Calculated properties

r2SCAN run on Ca₂LiSi₂ in P4/mbm, tetragonal finished: unit-cell volume (10 atoms) = 237.0 Å³, volume per atom = 23.70 Å³
LDA run on HgZnSe₂ in P2₁/m, monoclinic finished: volume of the conventional unit cell (8 atoms) = 197.3 Å³
rMS-RPBEl run on PbSnHf₄As₆ in I-42m, tetragonal finished: unit cell volume (24 atoms) = 487.1 Å³
r2SCAN run on Sc3ZrSn2 in P-4m2 finished: volume of the unit cell = 142.9 Å³, number of atoms in the cell = 6
r2SCAN+U run on FeCdTeO₆ in P4₂nm, tetragonal finished: conventional cell volume = 212.8 Å³, number of formula units Z = 2
LDA run on L12 Pd₃Sc finished: volume of the unit cell = 59.48 Å³, number of atoms in the cell = 4, volume per atom = 14.87 Å³
r2SCANh run on CuAl2O4 in I41/amd finished: volume of the conventional unit cell = 259.0 Å³, number of formula units Z = 4, volume per atom = 9.250 Å³
WC run on CdZn2PBr3 in Pm finished: conventional cell volume = 190.1 Å³, number of formula units Z = 1
r2SCAN+SOC run on In2Ga3BAs6 in Pmm2 finished: unit cell volume (12 atoms) = 274.6 Å³, volume per atom = 22.88 Å³
PBEsol run on Bi₂Zn₃ in Pn-3m, cubic finished: unit-cell volume = 268.8 Å³, number of formula units Z = 2
AM05 run on SnInSb₂ in R-3m, rhombohedral finished: volume of the conventional unit cell (hexagonal axes) = 338.1 Å³, number of formula units Z = 3
MACE-MPA-0 (machine-learned potential) run on Li2SrTa2Te7 in I4/mmm finished: volume of the conventional unit cell (24 atoms) = 679.3 Å³
LDA run on GaAlN₂ in Pmn2₁, orthorhombic finished: cell volume = 87.11 Å³, number of atoms in the cell = 8
r2SCAN run on SnNb₁₀Ta₂C₄P₇ in P-6m2, hexagonal finished: conventional cell volume = 354.7 Å³, number of atoms in the cell = 24
SevenNet-0 (machine-learned potential) run on Ca5Au4Tl in P4/mmm finished: unit cell volume (10 atoms) = 253.1 Å³, volume per atom = 25.31 Å³
PBEsol run on Ga₅PAs₄ in R3m, rhombohedral finished: unit cell volume (hexagonal axes) = 663.7 Å³, number of atoms in the cell = 30
r2SCAN run on TiSrSi₃O₉ in P-6c2, hexagonal finished: unit cell volume (28 atoms) = 360.9 Å³
PET-OMat-S (machine-learned potential) run on CdPbSe₂ in P3m1, trigonal finished: cell volume V (4 atoms) = 139.7 Å³
r2SCAN run on Al₃GaAs₄ in P6₃mc, hexagonal finished: volume of the unit cell = 365.9 Å³, number of formula units Z = 2, volume per atom = 22.87 Å³
PBEsol run on MnAg₂SiSSe₃ in Cm, monoclinic finished: cell volume V (16 atoms) = 367.8 Å³
B3LYP run on L21 SnVNi₂ finished: volume of the unit cell (Z = 4) = 229.6 Å³
LDA run on ZnMg₃O₄ in P4/mmm, tetragonal finished: unit-cell volume = 72.98 Å³, number of formula units Z = 1
OFR2 run on platinum(II) oxide (PtO) in P4₂/m, tetragonal finished: volume of the conventional unit cell (Z = 8) = 192.6 Å³
r2SCAN run on Zn₄Rh₅Co in P4/mmm, tetragonal finished: volume of the unit cell (Z = 1) = 132.6 Å³, volume per atom = 13.26 Å³